Simulation summary

MgCu2-type LuAl2 by revPBE -> conventional cell volume (24 atoms) 474.0 Å³
C4H2N2S2 (P-1, #2) by HSE06+D3 -> conventional cell volume (10 atoms) 134.4 Å³
RbKMgSnTe4 (P4222, #93) by HSE06 hybrid DFT -> conventional cell volume (Z = 2) 554.7 Å³, volume per atom 34.67 Å³
ScPb2TaO6 (P4/mcc, #124) by HSE06 hybrid DFT -> conventional cell volume (Z = 2) 267.6 Å³
PdNiBr6 (R-3) by DFT (PBEsol) (remark: not the ground state; doubtful) -> conventional cell volume (hexagonal axes, Z = 3) 558.9 Å³
ordered Sn0.5Ge0.5BiSbS4 (P2, #3) by DFT (PBE) -> conventional cell volume 363.0 Å³, number of atoms in the cell 14
MnNi5 (P-6m2, #187) by DFT (PBEsol) -> conventional cell volume 62.22 Å³, number of atoms in the cell 6
LaSnI (R-3m) by r²SCAN+rVV10 -> conventional cell volume (hexagonal axes, 18 atoms) 669.8 Å³
SbTeI (antimony telluride iodide) (C2/m, #12) by PBE+D3 -> conventional cell volume 411.1 Å³, number of atoms in the cell 12
Nb5Ru4B (P21/m, #11) by r2SCAN meta-GGA -> conventional cell volume 596.4 Å³, number of atoms in the cell 40
marcasite iron ditelluride (Pnnm, #58) by r2SCAN meta-GGA -> conventional cell volume (6 atoms) 127.1 Å³
HfTaC2 (P4/mmm, #123) by r2SCAN meta-GGA -> conventional cell volume 46.84 Å³, number of atoms in the cell 4
ordered Sn0.25Ge0.375Si0.375 (P3m1, #156) by RPBE -> conventional cell volume (8 atoms) 211.3 Å³, volume per atom 26.42 Å³
CdSi2 (P-3m1, #164) by PET-OMat-S (machine-learned potential) -> conventional cell volume 61.08 Å³, number of formula units Z 1
NbV2B6 (P6/mmm, #191) by DFT (PBE) -> conventional cell volume 74.88 Å³, number of formula units Z 1
Ba2WGaO6 (Fm-3m, #225) by r2SCAN meta-GGA -> conventional cell volume 518.0 Å³, number of formula units Z 4, volume per atom 12.95 Å³
TiAl2 (P-3m1, #164) by r2SCAN meta-GGA -> conventional cell volume 49.29 Å³, number of atoms in the cell 3
Sc2O3 (scandium sesquioxide) (C2/m, #12) by r²SCAN+rVV10 -> conventional cell volume (Z = 4) 238.4 Å³, volume per atom 11.92 Å³
K2PtF4 (Fmmm, #69) by PET-OMat-S (machine-learned potential) -> conventional cell volume (28 atoms) 526.4 Å³
wurtzite ZnTe (P63mc) by DFT-LDA -> conventional cell volume (Z = 2) 108.5 Å³
Ca3In2As4 (Pnnm) by MACE-MPA-0 (machine-learned potential) -> conventional cell volume (18 atoms) 479.3 Å³, volume per atom 26.63 Å³
WMoAl2 (Cmmm, #65) by r2SCAN meta-GGA -> conventional cell volume 121.9 Å³, number of formula units Z 2
Ba10LaMg (I4/mmm) by HSE06 hybrid DFT (remark: doubtful: it relaxed to a cell whose proportions differ from the given one's by over 8%) -> conventional cell volume (24 atoms) 1453 Å³, volume per atom 60.53 Å³
In2ZrS4 (Imma, #74) by r2SCAN meta-GGA -> conventional cell volume 677.3 Å³, number of formula units Z 4